{"compound": "Be1 Os3 Y2", "space_group": "R-3m, No. 166", "system": "wavelength: 450, thickness: 10", "method": "DFT-PBEsol", "minimum plasma energy over polarizations [eV]": 3.43, "reflectance R at λ = 450 nm [%]": 56, "localised surface plasmon Q factor (−ε_1/ε_2) for 450 nm light": 0.21, "lightness L*": 82, "redness (a*)": 2, "CIE 1976 colour parameter b*": 4}
{"compound": "B1 Ni2 P2 Y1", "space_group": "I4/mmm, No. 139", "method": "DFT-r2SCAN", "average volume per atom [A^3/atom]": 13.8}
{"compound": "K1 P1 Pt1", "space_group": "P-6m2, No. 187", "method": "DFT-r2SCAN", "theoretical E_gap [eV]": 0.00}
{"compound": "Cd6 Cs2 Pd1", "space_group": "P-3m1, No. 164", "method": "DFT-r2SCAN", "formation energy from the elements [eV atom⁻¹]": -0.11}